{"compound": "Nb2VC2", "space_group": "C2/m, No. 12", "method": "r2SCAN", "remark": "metallic, and in good metals electrons carry most of the heat", "electronic thermal conductivity κe at 300 K estimated using the Wiedemann-Franz law [W/mK]": 28, "B/G": 1.70, "longitudinal sound velocity [km s⁻¹]": 7.69, "S-wave velocity VS [km s⁻¹]": 4.42, "Debye sound velocity vD [km s⁻¹]": 4.91, "Debye temperature [K]": 635, "κL,min [W/mK]": 1.7}
{"compound": "ZnMn2Te4", "space_group": "Fd-3m, No. 227", "method": "r²SCAN+rVV10", "remark": "metallic, and in good metals electrons carry most of the heat", "PBEsol Wiedemann-Franz electronic thermal conductivity κel at 300 K [W/mK]": 10, "B/G": 3.43, "longitudinal sound velocity [km s⁻¹]": 3.51, "S-wave velocity VS [km s⁻¹]": 1.61, "Debye sound velocity vD [km s⁻¹]": 1.82, "Debye temperature [K]": 180, "κL,min [W/mK]": 0.42}
{"compound": "LaIr3B2", "space_group": "P6/mmm, No. 191", "method": "r2SCAN", "remark": "metallic, and in good metals electrons carry most of the heat", "electronic thermal conductivity κe at 300 K estimated using the Wiedemann-Franz law [W/mK]": 14, "B/G": 2.15, "longitudinal sound velocity [km s⁻¹]": 5.22, "S-wave velocity VS [km s⁻¹]": 2.80, "Debye sound velocity vD [km s⁻¹]": 3.12, "Debye temperature [K]": 387, "κL,min [W/mK]": 1.0}
{"compound": "Ta2Co", "space_group": "I4/mcm, No. 140", "system": "calculated at 300 K", "method": "r2SCAN", "remark": "metallic, and in good metals electrons carry most of the heat; the lattice part leaves out scattering by electrons, so may be too high", "electronic thermal conductivity κe at 300 K estimated using the Wiedemann-Franz law [W/mK]": 15, "phonon thermal conductivity along the a axis [W/mK]": 14, "lattice thermal conductivity κl in the b direction [W/mK]": 14, "phonon thermal conductivity parallel to c [W/mK]": 28}
{"compound": "Nb6IrAl", "space_group": "Pm-3, No. 200", "method": "r2SCAN", "remark": "metallic, and in good metals electrons carry most of the heat", "electronic thermal conductivity κe at 300 K estimated using the Wiedemann-Franz law [W/mK]": 9.8, "B/G": 2.12, "longitudinal sound velocity [km s⁻¹]": 5.90, "S-wave velocity VS [km s⁻¹]": 3.18, "Debye sound velocity vD [km s⁻¹]": 3.55, "Debye temperature [K]": 409, "κL,min [W/mK]": 1.0}